Crystal & Symmetry & System & Method & Remark & Result & experiment \\
\hline
agmantinite (Ag$_2$MnSnS$_4$) & - & - & r²SCAN & - & formation energy relative to the convex hull 5 meV atom⁻¹; cohesion energy 3.53 eV/atom; crystal density 4.55 g/cm3; ΔH$_f$ (incl. SOC) -0.524 eV/atom & density = 4.574 g/cm³ (agmantinite, orthorhombic, calculated from X-ray cell) \\
Cs$_2$KSc$_3$F$_{12}$ & R-3m, rhombohedral & - & r²SCAN & - & energy offset between the first and second valence bands 0.00 eV & - \\
CaCePa$_2$O$_8$ & I-4m2, tetragonal & - & r2SCAN with spin–orbit coupling & - & valence-band spin splitting 0.00 meV; energy separation of the spin-split conduction bands 0.00 meV & - \\
rock salt TaC & Fm-3m, cubic & - & PBEsol & - & near-Fermi-level density of states (DOS, window half-width ≈ 0.4 eV) 0.311 states/eV per atom; Voigt–Reuss–Hill shear modulus 232.1 GPa; Hill-averaged Young's modulus 569.0 GPa; second-order elastic constant C$_{11}$ 778.1 GPa; second-order elastic constant C$_{12}$ 130.1 GPa; second-order elastic constant C$_{44}$ 185.1 GPa & shear modulus = 220 GPa (B1, 300 K), Young's modulus = 560 GPa, C11 = 595 GPa (B1, single crystal, ultrasonics), C12 = 150 GPa (B1, single crystal, neutron data), C44 = 153 GPa (B1, single crystal, ultrasonics) \\
SmRu$_4$Sn$_6$ & I-42m, tetragonal & - & r²SCAN & - & real part ε$_1$ of the complex permittivity for 633 nm light 11; imaginary relative permittivity (2nk) at 633 nm 15 & - \\
Ca$_3$VN$_3$ & Cmcm, orthorhombic & point defect P$_{\mathrm{N}}$, 8g (0.19, 0.62, 0.25) & r2SCAN with HSE06 band edges & - & number of unpaired electrons (q = +1) 1; number of unpaired electrons (q = 0) 0.00; number of unpaired electrons (q = -1) 1 & - \\
Mg$_2$Pd$_3$Zn$_4$ & C2/m, monoclinic & - & r²SCAN & metallic, and in good metals electrons carry most of the heat & ratio of bulk to shear moduli (K/G) 2.84; longitudinal sound velocity 4.56 km/s; speed of sound (transverse waves) 2.23 km/s; mean sound velocity v$_m$ 2.51 km/s; Debye temperature θ$_D$ 304 K; κ$_{ph}$,min 0.83 W/m·K & - \\
BaScZn4 & P6/mmm & - & r²SCAN & - & electronic DOS at the Fermi energy 0.46 per eV per atom & - \\
ordered YSe$_{0.5}$S$_{0.5}$ & R-3m, rhombohedral & - & r²SCAN & metallic, and in good metals electrons carry most of the heat & ratio of bulk to shear moduli (K/G) 2.03; longitudinal sound velocity 5.24 km/s; speed of sound (transverse waves) 2.86 km/s; mean sound velocity v$_m$ 3.19 km/s; Debye temperature θ$_D$ 336 K; κ$_{ph}$,min 0.76 W/m·K & - \\
RaSrSTe & P2/m, monoclinic & Pm chemical order, 67% hetero-pairs & OFR2 & doubtful: it includes the strain energy of another functional's geometry & energy difference ΔE with respect to the R3m ordered configuration 38.72 meV atom⁻¹ & - \\
LaCuAl6 & P4/mmm & - & r²SCAN & - & average La Bader charge 1.34 e; average Cu Bader charge -2.20 e; average Al Bader charge 0.24 e & - \\
NaCa$_2$InF$_8$ & Pmmm, orthorhombic & - & r²SCAN & - & minimum In–F interatomic distance 2.13 Å; minimum Ca–F interatomic distance 2.23 Å; minimum Na–F interatomic distance 2.36 Å & - \\